Compound & Space group & Functional & Volume of the unit cell [Å³] & Number of formula units Z \\
\hline
orthorhombic Hf$_2$WMoSi$_8$ & Cmm2, #35 & PET-OMAD-S (machine-learned potential) & 349.6 & 2 \\